DFT results

- CuCo4Ti [F-43m, no. 216]: LDA electronic DOS in a window of about ±0.2 eV centered on the Fermi energy 1.449 states/eV per atom, spin polarization near the Fermi level -56.97 %, maximum spin magnetic moment on a single atom 0.997 μB
- Sc5RuAg4 [P4/mmm]: r²SCAN electronic DOS in a window of about ±0.2 eV centered on the Fermi energy 0.698 states/eV per atom, Hill-averaged shear modulus GH 39.31 GPa, Hill-averaged Young's modulus 104.1 GPa, elastic stiffness coefficient c11 154.5 GPa, elastic stiffness coefficient c12 68.81 GPa, elastic stiffness coefficient c13 78.73 GPa
- V3W2 [Fmmm, no. 69], in the Ta2V3 lattice: r²SCAN electronic DOS in a window of about ±0.2 eV centered on the Fermi energy 1.072 states/eV per atom
- ZnCaSi [Imma, no. 74]: r²SCAN electronic DOS in a window of about ±0.2 eV centered on the Fermi energy 0.296 states/eV per atom, orientationally averaged unscreened plasma frequency 5.201 eV, ρ0λ averaged over transport directions 15.80 10⁻¹⁶ Ω m²
- NiGdP2 [P4/nmm, no. 129]: EV93 electronic DOS in a window of about ±0.2 eV centered on the Fermi energy 0.734 states/eV per atom, spin polarization near the Fermi level -12.62 %, maximum spin magnetic moment on a single atom 6.772 μB
- RuMnP4 [P2/m, no. 10], in the MnRuAs4 lattice: r²SCAN electronic DOS in a window of about ±0.2 eV centered on the Fermi energy 0.337 states/eV per atom, spin polarization near the Fermi level -36.10 %, maximum spin magnetic moment on a single atom 3.134 μB
- Pt3CoSe8 [R-3m, no. 166], sheet, 2-layer: LDA electronic DOS in a window of about ±0.2 eV centered on the Fermi energy 0.542 states/eV per atom
- SnHgAsSb [I212121, no. 24], in the CdSnAsSb lattice: AM05 electronic DOS in a window of about ±0.2 eV centered on the Fermi energy 0.084 states/eV per atom
- TiS [P-6m2, no. 187]: MS-PBEl electronic DOS in a window of about ±0.2 eV centered on the Fermi energy 0.157 states/eV per atom, mean Fermi velocity ⟨vF⟩ 2.453 10⁵ m/s
- Bi2O2Te [I4/mmm, no. 139], +0.8% equibiaxial strain in (100): SCAN+rVV10 electronic DOS in a window of about ±0.2 eV centered on the Fermi energy 0.047 states/eV per atom, E(ε) − E(0) 0.818 meV atom⁻¹, average in-plane stress (tensile positive) 0.969 GPa
- GaCoRuZr [F-43m, no. 216]: AM05 electronic DOS in a window of about ±0.2 eV centered on the Fermi energy 0.150 states/eV per atom
- V2CrCN2 [I4/mmm, no. 139]: v2-sregTM (remark: not the ground state) electronic DOS in a window of about ±0.2 eV centered on the Fermi energy 0.588 states/eV per atom, spin polarization near the Fermi level -35.43 %, maximum spin magnetic moment on a single atom 1.791 μB
- CoPtPdSi3 [P4mm]: LDA electronic DOS in a window of about ±0.2 eV centered on the Fermi energy 0.509 states/eV per atom
- TiHf2Se4Te2 [P3m1, no. 156], sheared by +2.25% between the [11-20] and [0001] axes: rVV10 electronic DOS in a window of about ±0.2 eV centered on the Fermi energy 0.282 states/eV per atom, E(ε) − E(0) 0.466 meV atom⁻¹, τ_shear 0.253 GPa
- PtZrSe3Te [Cm, no. 8], P = 1.5 GPa: LDA electronic DOS in a window of about ±0.2 eV centered on the Fermi energy 0.260 states/eV per atom
- Ir3Ti2Sc2 [R-3m, no. 166], ε_[1-100] = +3%, uniaxial: r²SCAN electronic DOS in a window of about ±0.2 eV centered on the Fermi energy 0.375 states/eV per atom, E(ε) − E(0) 8.376 meV atom⁻¹, σ_uniaxial (tensile > 0) 5.123 GPa